DFT results

Task: estimate the GGA-PBEsol result for Hf4VTe4 in I4/m.
Answer: unit-cell volume (18 atoms) 405.9 Å³ and volume per atom 22.55 Å³

Task: estimate the r2SCAN+rVV10 result for Fr$_2$HgSe$_2$ in Pbam, no. 55.
Answer: volume of the conventional unit cell (10 atoms) 419.1 Å³ and volume per atom 41.91 Å³

Q: What does optB88-vdW give for Sn$_3$TiS$_2$Se$_3$ in P3m1, no. 156?
A: The unit cell volume is 229.3 Å³ and the number of formula units Z is 1.

Q: What does r²SCAN give for GdIr in Cmcm, no. 63?
A: The unit-cell volume is 175.2 Å³ and the number of formula units Z is 4.

Task: estimate the r²SCAN result for Pb$_3$TiO$_5$ in P2$_1$, no. 4.
Answer: cell volume (18 atoms) 325.1 Å³

Q: What does r²SCAN give for Ca$_3$MnCuO$_5$ in Imm2, no. 44?
A: The cell volume is 245.1 Å³ and the number of formula units Z is 2.

Q: What does MACE-MPA-0 (machine-learned potential) give for CuAuSn in I4/mmm, no. 139?
A: The cell volume V is 226.5 Å³ and the number of atoms in the cell is 12.

Q: What does MACE-MPA-0 (machine-learned potential) give for Cu$_2$AlGa$_3$O$_8$ in R-3m, no. 166?
A: The unit cell volume (hexagonal axes, 42 atoms) is 439.5 Å³.

Q: What does HSE give for Gd$_6$Cu$_2$ZnAg$_3$ in I4mm, no. 107?
A: The volume of the unit cell (24 atoms) is 573.0 Å³ and the volume per atom is 23.87 Å³.

Task: estimate the r2SCAN-L result for Zr3Ga3Al2 in Pmmm.
Answer: unit cell volume 145.0 Å³, number of formula units Z 1 and volume per atom 18.13 Å³

Q: What does r²SCAN give for Be$_4$Si$_2$O$_7$(OH)$_2$ in Cmc2$_1$, no. 36?
A: The cell volume is 604.5 Å³, the number of formula units Z is 4 and the volume per atom is 8.890 Å³.

Q: What does r²SCAN give for LiBa$_2$AlGe$_2$ in Ibam, no. 72?
A: The cell volume is 649.7 Å³, the number of atoms in the cell is 24 and the volume per atom is 27.07 Å³.

Q: What does DFT-LDA give for anatase TiO$_2$?
A: The unit cell volume (12 atoms) is 133.1 Å³.

Task: estimate the r²SCAN result for LaCu$_2$Al$_3$ in P6/mmm, no. 191.
Answer: conventional cell volume (Z = 1) 105.5 Å³ and volume per atom 17.58 Å³

Q: What does GGA-PBEsol give for Li$_2$CaGeO$_4$ in I-42m, no. 121?
A: The cell volume (16 atoms) is 172.4 Å³ and the volume per atom is 10.78 Å³.

Q: What does r²SCAN give for CeRuAl in P-62m?
A: The volume of the conventional unit cell (9 atoms) is 171.7 Å³ and the volume per atom is 19.08 Å³.

Q: What does WC give for Ca$_4$CdSn$_2$ in R-3m, no. 166?
A: The cell volume (hexagonal axes, Z = 3) is 637.1 Å³.

Q: What does r²SCAN give for Ba$_4$B$_{11}$O$_{20}$F in Cmc2$_1$, no. 36?
A: The volume of the conventional unit cell is 1748 Å³, the number of formula units Z is 4 and the volume per atom is 12.14 Å³.

Task: estimate the MACE-MPA-0 (machine-learned potential) result for Eu$_2$Zn$_7$Al in P-4m2, no. 115.
Answer: cell volume V (Z = 1) 200.4 Å³

Task: estimate the GGA-PBEsol result for SrCaAsI in Pmm2, no. 25.
Answer: unit cell volume 172.9 Å³ and number of formula units Z 1

Q: What does vdW-DF give for SnWO$_5$ in Amm2, no. 38?
A: The conventional cell volume is 211.9 Å³, the number of formula units Z is 2 and the volume per atom is 15.13 Å³.

Task: estimate the r²SCAN result for PbSn$_2$ZnS$_4$ in P4mm, no. 99.
Answer: unit-cell volume 189.7 Å³, number of formula units Z 1 and volume per atom 23.71 Å³

Q: What does r2SCAN+D3(BJ) give for NbAu$_5$ in Cmmm, no. 65?
A: The unit-cell volume (Z = 2) is 208.0 Å³ and the volume per atom is 17.33 Å³.

Q: What does GGA-PBEsol give for Sr4Ir4CdInSi2 in I4mm?
A: The unit cell volume is 568.3 Å³ and the number of atoms in the cell is 24.

Task: estimate the PET-OMat-S (machine-learned potential) result for TbCo2Ni3 in No. 65.
Answer: volume of the conventional unit cell 163.3 Å³ and number of atoms in the cell 12

Task: estimate the MACE-MPA-0 (machine-learned potential) result for TaNbO$_5$ in Cmcm, no. 63.
Answer: unit cell volume (Z = 4) 540.5 Å³ and volume per atom 19.30 Å³

Task: estimate the optB88-vdW result for MoO$_2$ in R3m, no. 160.
Answer: volume of the unit cell (hexagonal axes) 102.8 Å³ and number of formula units Z 3

Task: estimate the r2SCAN+U+rVV10 result for CuNpI6 in C2/m.
Answer: cell volume V (16 atoms) 615.7 Å³

Task: estimate the r²SCAN result for Hf2TaB6 in P63/mmc.
Answer: conventional cell volume 172.6 Å³ and number of formula units Z 2

Task: estimate the r2SCANh result for CaAgAsO$_4$ in Cmcm, no. 63.
Answer: unit-cell volume (Z = 4) 386.4 Å³

Task: estimate the EAM (force field) result for AgCu$_7$ in I4/mmm, no. 139.
Answer: cell volume (Z = 2) 200.8 Å³

Q: What does r²SCAN give for BiSi2BO4(BO3)2 in C2?
A: The cell volume V (Z = 2) is 407.4 Å³ and the volume per atom is 12.73 Å³.